Calculated properties

Task: estimate the HSE06+D3 result for Cs2Ag2ZrTe4 (C222, no. 21).
Answer: magnetic moment 0.00 μB/formula unit

Q: What does TM give for HfVS2Se2 (C2/m, no. 12) (remark: another spin order may be lower)?
A: The magnetic moment is 1.04 μB/formula unit.

Task: estimate the r²SCAN result for TaPt (P4/mmm, no. 123).
Answer: magnetic moment 0.00 μB/formula unit

Q: What does r²SCAN give for TbMnO3 (Pnma) (remark: in its own antiferromagnetic order; 4f moments left out)?
A: The magnetic moment is 0.00 μB/formula unit.